DFT results

Ag2InLa4Pt [#166] was studied in r2SCAN, where its calculated band gap equals 0.00 eV.